Computed values

Task: estimate the HSE06 result for Sr2BeSi2O7 (space group P-421m).
Answer: computed minimum direct energy gap 7.00 eV and computed E_gap with SO coupling 6.80 eV

Task: estimate the r²SCAN+rVV10 result for BiAuS2 (space group #166).
Answer: computed minimum direct energy gap 1.85 eV and computed E_gap with SO coupling 0.42 eV

Q: What does r²SCAN+rVV10 give for TlGdOSe (space group #129)?
A: The computed minimum direct energy gap is 1.41 eV.

Q: What does HSE06 give for ZnGa4As4S (space group #8)?
A: The computed minimum direct energy gap is 1.60 eV.

Q: What does r²SCAN give for LaAuS2 (space group #57)?
A: The computed minimum direct energy gap is 1.69 eV and the computed E_gap with SO coupling is 1.53 eV.

Task: estimate the r²SCAN result for ThSe2 (space group #189).
Answer: computed minimum direct energy gap 0.44 eV

Q: What does HSE06 give for Ag5ScSe4 (space group #12)?
A: The computed minimum direct energy gap is 0.38 eV, the computed E_gap with SO coupling is 0.14 eV and the computed min. direct gap (incl. SOC) is 0.35 eV.

Task: estimate the HSE06 result for Cs2RbRuF6 (space group #225).
Answer: computed minimum direct energy gap 2.66 eV